Crystal & Space group & System & Functional & Remark & Surface energy γ [J/m2] \\
\hline
(110)-oriented GaRuV surface & No. 107 & 10.6 Å film & SG4 & doubtful: it includes the strain energy of another functional's geometry & 2.05 \\